## ZrPd3In2 (P4/mmm)
DFT (r2SCAN) results
bulk elastic modulus: 129 GPa

## Ga5AlNP5 (Pm), neutral N-on-P antisite (site 2 of 5), 24-atom cell
hybrid DFT (HSE06) results
calculated widest gap in the density of states around E$_F$: 0.933 eV
calculated HOMO-LUMO gap: 0.933 eV

## AlGa$_3$P$_4$ (P$\bar{4}$3m)
DFT (r2SCAN) results
VBM shift per unit temperature at 300 K excluding lattice expansion: 0.15 meV/K
zero-point renormalization of the valence band maximum at fixed lattice parameters: 37 meV
fixed-lattice ΔE$_{VBM}$(300 K): 64 meV

## GaN/In$_x$Ga$_{1-x}$N (x = 0.125) interface, pseudomorphic on In$_{0.125}$Ga$_{0.875}$N(0001)
HSE06+SOC results
CBM of In$_{0.125}$Ga$_{0.875}$N relative to GaN: -0.291 eV
calculated bandgap of GaN: 3.040 eV
calculated bandgap of In$_{0.125}$Ga$_{0.875}$N: 2.689 eV

## C$_6$H$_{18}$O$_6$P$_3$RuS$_6$ (C2/c)
r2SCAN+rVV10 results
formation energy per atom: -0.53 eV per atom

## zinc-blende BP (F$\bar{4}$3m)
revPBE results
high-frequency relative permittivity: 9.15
experimental value: electronic permittivity = 8.2 (zinc-blende)

## Sn$_2$Ag$_2$Sr$_2$Ba (R$\bar{3}$m)
DFT (r2SCAN) results
shear modulus G: 21.0 GPa
Young modulus: 51.6 GPa
lateral contraction ratio ν: 0.23
density: 5.56 g/cm3
incompressibility K: 29.3 GPa
A$_U$: 0.52

## HfZnN$_2$ (R$\bar{3}$m)
r2SCAN shifted to the HSE06 gap results
refractive index perpendicular to the c axis at 589 nm: 2.69
index of refraction along c at a wavelength of 589 nm: 2.78

## CrAl$_{19}$O$_{30}$ (P1)
r2SCAN+U results
shear modulus G: 162 GPa
Young modulus: 401 GPa
lateral contraction ratio ν: 0.24
density: 4.05 g/cm3
incompressibility K: 255 GPa
A$_U$: 0.12

## BeSnAsP (I212121), (010) surface, ending in As over half a plane of P and Be2Sn2
DFT (r2SCAN) results
surface energy γ: 0.88 J/m^2

## RhIn/SiGe (001) stack
DFT (r2SCAN) results
specific interface energy γ$_i$: 0.12 J/m^2

## FeEuNaH$_6$ (F$\bar{4}$3m)
DFT (r2SCAN) results
energy above hull (E$_{hull}$): 3 meV/atom
crystal binding energy relative to isolated atoms: 2.81 eV per atom
density: 4.40 g/cm3

## Fe$_2$BiCeO$_6$ (Pc)
hybrid DFT (HSE06) results
calculated direct gap E$_g$^dir: 2.30 eV

## Y$_3$MgN (Pm$\bar{3}$m), same cell size and shape as MgSc$_3$N
DFT (LDA) results
DOS near E$_F$ (about ±0.2 eV): 0.743 states/eV per atom

## a-Al$_{25}$Hf$_{12.5}$O$_{62.5}$, Sn$_{Al}$ center, mean of the individual site values
hybrid DFT (HSE06) results
remark: this method missed its lab check; a learned potential made the glass
vertical CTL (+1 → 0) vs. VBM: 5.47 eV
E$_c$ − E$_{vert}$(+1→0): 0.22 eV
vertical CTL (0 → +1) vs. VBM: 2.12 eV
E$_c$ − E$_{vert}$(0→+1): 3.61 eV
vertical CTL (0 → -1) vs. VBM: 5.00 eV
E$_c$ − E$_{vert}$(0→-1): 0.73 eV

## Cu$_3$Ca$_2$O$_5$ (Cmmm)
DFT (r2SCAN) results
3d-projected electron count per Cu site in the occupied bands: 9.2
band center ε_3d − E$_{VBM}$ of occupied Cu states: -2.85 eV
2p-projected electron count per O site in the occupied bands: 5.2
band center ε_2p − E$_{VBM}$ of occupied O states: -3.42 eV

## SrS2 (C2/c)
r2SCAN+rVV10 results
ratio of bulk modulus to shear modulus: 2.14
longitudinal wave velocity: 4.76 km/s
shear-wave speed c$_s$: 2.55 km/s
average speed of sound: 2.85 km/s
T$_D$: 289 K
amorphous limit of the lattice thermal conductivity: 0.64 W m-1 K-1

## BiHoI$_6$ (C2)
r2SCAN+rVV10 results
remark: 4f levels left out
calculated VBM–CBM gap: 3.05 eV

## HfTl$_2$Br$_6$ (R$\bar{3}$)
r2SCAN+rVV10 results
m$_e$* in the ab plane: 2.0 m_0
effective mass of electrons along the crystallographic c axis: 1.7 m_0

## ReMgSr$_2$O$_6$(001) surface (C2/m), terminated by a half layer of Mg, with O beneath
DFT (r2SCAN) results
surface energy γ: 1.38 J/m^2

## Hf2Ti3P2 (C2/m)
DFT (r2SCAN) results
zz component of the Hf electric-field-gradient tensor in its principal axis system: -14.9 ×10²¹ V/m²
η$_Q$(Hf): 0.19
magnitude of e²qQ/h at the Hf site: 1214 MHz
highest Hf NQR frequency: 259 MHz
zz component of the P electric-field-gradient tensor in its principal axis system: 2.23 ×10²¹ V/m²
η$_Q$(P): 0.83

## PdMoZrHf (F$\bar{4}$3m)
DFT (r2SCAN) results
bulk elastic modulus: 164 GPa

## NiFe$_2$Rh$_6$Ti$_3$ (C2/m)
PET-OMat-S (machine-learned potential) results
lowest zone-center optical phonon frequency (negative if imaginary): 77.14 cm⁻¹

## Ir$_{12}$CoMn$_3$ (P4/mmm)
DFT (r2SCAN) results
Bader volume averaged over Mn sites: 8.9 Å^3
Bader volume averaged over Co sites: 9.3 Å^3
Bader volume averaged over Ir sites: 15.4 Å^3

## Mo$_2$GaC (0001) [P6$_3$/mmc] on top of PrMg$_2$ (111) [Fd$\bar{3}$m]
r2SCAN+rVV10 results
W$_{sep}$: 3.36 J/m^2
shortest film–substrate distance: 2.86 Å
V$_{CPD}$: 0.88 eV

## AlCo$_2$P (P4/mmm)
DFT (r2SCAN) results
net magnetic moment μ: 0.00 μB per atom

## Ag (110) [Fm$\bar{3}$m] on top of InGaO$_3$ (11$\bar{2}$0) [P6$_3$/mmc], coincidence cell 2
r2SCAN+rVV10 results
remark: this method failed a lab check: work of separation
W$_{sep}$: 1.21 J/m^2

## C$_{14}$H$_{32}$I$_4$P$_2$Se$_2$ (P$\bar{1}$)
r2SCAN+rVV10 results
Bader volume averaged over C sites: 9.7 Å^3
Bader volume averaged over H sites: 6.6 Å^3
Bader volume averaged over P sites: 9.0 Å^3
Bader volume averaged over Se sites: 33.8 Å^3
Bader volume averaged over I sites: 46.9 Å^3

## CdNa$_2$Te$_2$ (P3m1)
DFT-PBEsol results
formation energy per atom: -0.67 eV per atom

## AgAuN4Te2 (P-1)
HSE06+D3 results
calculated direct gap E$_g$,dir: 1.165 eV

## Ba2AgGa (R3m)
r2SCAN+rVV10 results
remark: metallic, and in good metals electrons carry most of the heat
ratio of bulk modulus to shear modulus: 2.38
longitudinal wave velocity: 2.18 km/s
shear-wave speed c$_s$: 1.13 km/s
average speed of sound: 1.27 km/s
T$_D$: 111 K
amorphous limit of the lattice thermal conductivity: 0.21 W m-1 K-1

## Y$_2$C electride (R$\bar{3}$m)
r2SCAN+rVV10 results
linear thermal expansion coefficient α$_a$ at 300 K: 8.8 ×10⁻⁶ K⁻¹
thermal expansion coefficient along the b axis at 300 K: 8.8 ×10⁻⁶ K⁻¹
axial thermal expansivity α$_c$ at 300 K: 3.2 ×10⁻⁶ K⁻¹